Simulation summary

Q: What does revPBE+D3 give for monoclinic CrCl3 (remark: D3 may have made this false; in its own antiferromagnetic order)?
A: The magnetic moment per formula unit is 0.00 μB.

Q: What does DFT (r2SCAN) give for GeTa4Mo4Se15 (space group #8)?
A: The total spin moment is 0.00 μB/formula unit.

Task: estimate the DFT (PBE) result for CsBF4 (space group #129).
Answer: magnetic moment per formula unit 0.00 μB

Q: What does DFT (r2SCAN) give for Rb2FeV2O7 (space group #113) (remark: another spin order may be lower)?
A: The magnetic moment per formula unit is 4.00 μB.

Task: estimate the DFT (r2SCAN) result for Zr4Pd3Sn4 (space group #215).
Answer: magnetic moment 0.00 μB/formula unit

Q: What does r²SCAN+rVV10 give for Mg2PdCuSnSb (space group #160)?
A: The net moment is 0.00 μB/formula unit.

Q: What does DFT (r2SCAN) give for YTiSbO6 (space group #149)?
A: The net moment m per formula unit is 0.00 μB.

Task: estimate the DFT (r2SCAN) result for Bi6Ti3WO18 (space group #1).
Answer: total magnetic moment 0.00 μB per formula unit

Q: What does DFT (r2SCAN) give for CsTaO3 (space group #57)?
A: The magnetic moment is 0.00 μB per formula unit.

Q: What does DFT (r2SCAN) give for NaCoP (space group P4/nmm) (remark: the magnetic order is undecided)?
A: The net magnetic moment is 0.57 μB per formula unit.

Task: estimate the DFT (LDA) result for Fe3Au2 (space group P4/mmm) (remark: another spin order may be lower).
Answer: magnetic moment 8.08 μB per formula unit

Task: estimate the DFT (PBE) result for SrPd (space group #221).
Answer: total spin moment per formula unit 0.00 μB

Task: estimate the DFT (r2SCAN) result for Nb2CCl2 MXene (space group #164).
Answer: net moment per formula unit 0.00 μB

Q: What does r²SCAN0 give for Mn2Mo3O8 (space group P63mc)?
A: The total spin moment per formula unit is 0.00 μB.

Task: estimate the PBE+U result for FeNi3Zn3O8 (space group #166) (remark: another spin order may be lower).
Answer: net moment m per formula unit 2.00 μB

Q: What does r²SCAN+U give for Cs6InGaNb8W8O48 (space group #1)?
A: The magnetic moment per formula unit is 0.00 μB.

Q: What does r²SCAN+rVV10 give for Na4Fe2BeAs4 (space group #121)?
A: The magnetic moment per formula unit is 0.00 μB.

Q: What does r²SCAN+rVV10 give for scheelite-type HfGeO4?
A: The net magnetic moment is 0.00 μB/formula unit.

Q: What does r²SCAN+rVV10 give for Zn2SnSiN4 (space group #31)?
A: The total magnetic moment is 0.00 μB per formula unit.

Task: estimate the DFT (r2SCAN) result for Mg3MnCo4Ni (space group Imma).
Answer: total spin moment 10.03 μB/formula unit

Task: estimate the DFT (r2SCAN) result for La2CuPtO6 (space group #14).
Answer: total spin moment 1.0 μB per formula unit

Task: estimate the DFT (r2SCAN) result for Ag2AlCr2S6 (space group #12).
Answer: magnetic moment per formula unit 0.00 μB

Q: What does BLYP give for Co2NiIn3 (space group #123) (remark: another spin order may be lower)?
A: The magnetic moment is 1.21 μB per formula unit.

Q: What does DFT (r2SCAN) give for CaVO2 (space group #227)?
A: The magnetic moment per formula unit is 0.00 μB.